First-principles data

| Compound | Space group | Functional | Volume of the conventional unit cell (hexagonal axes) [Å³] | Number of formula units Z |
|---|---|---|---|---|
| PtPdSi4 | R-3m | PET-OMat-S (machine-learned potential) | 295.5 | 3 |